{"compound": "Ba4YSbO8", "space_group": "Cmmm", "method": "r2SCAN shifted to the HSE06 gap", "refractive index along the a axis at 589 nm": 1.93, "refractive index nb at 589 nm": 1.97, "n (E ∥ c, λ = 589 nm)": 1.93}
{"compound": "HoPdIn", "space_group": "P-62m", "method": "r2SCAN", "ρλ figure of merit along the worst transport axis [×10⁻¹⁶ Ω m²]": 24.8}
{"compound": "Ga2AlB2P5", "space_group": "R3m", "system": "R3m order with 29% unlike pairs", "method": "GAM", "calculated energy gap [eV]": 1.2}
{"compound": "Al18.18O63.64Zr18.18 glass", "system": "C(i), mean over sites", "method": "HSE06", "remark": "this method failed its lab check; a learned potential made the glass", "(+3/+4) level relative to the valence band maximum [eV]": 3.64, "(+3/+4) level's depth below the conduction band minimum [eV]": 1.63, "(+2/+3) level relative to the valence band maximum [eV]": 1.89, "(+2/+3) level's depth below the conduction band minimum [eV]": 3.38, "(+1/+2) level relative to the valence band maximum [eV]": 3.54, "(+1/+2) level's depth below the conduction band minimum [eV]": 1.74}
{"compound": "Sr2Bi2O5", "space_group": "P21/c", "method": "r2SCAN", "ε(0)": 26}
{"compound": "ScIn2Al", "space_group": "I-4m2", "method": "SevenNet-0 (machine-learned potential)", "bulk modulus K [GPa]": 68}
{"compound": "BaSrV4N8", "space_group": "P-31m", "system": "at 600 K", "method": "r2SCAN", "median velocity of phonons carrying heat along the worst-conducting direction [km/s]": 2.2, "median τ of heat-carrying phonons along the direction of lowest κ [ps]": 10}
{"compound": "CaPdP", "space_group": "P63/mmc", "system": "+2% biaxial strain in the (10-10) plane", "method": "PET-OMat-S (machine-learned potential)", "strain-induced change in total energy [meV/atom]": 4.176, "average in-plane stress (tensile positive) [GPa]": 1.615}
{"compound": "Pb2SSe", "space_group": "I41/amd", "system": "at 2 GPa", "method": "LDA", "lowest optical phonon frequency at Γ (imaginary shown as negative) [cm⁻¹]": 38.91}
{"compound": "Li3Mg2Ni2RuO8", "space_group": "Cmm2", "system": "(100) surface plane", "method": "r2SCAN", "surface formation energy [J/m²]": 1.7}
{"compound": "K4NaPu3O12", "space_group": "Im-3m", "method": "r2SCAN", "electron band mass [m₀]": 2.30}
{"compound": "HfZrTiSe6", "space_group": "P312", "method": "BEEF-vdW", "lowest optical phonon frequency at Γ (imaginary shown as negative) [cm⁻¹]": 52.81}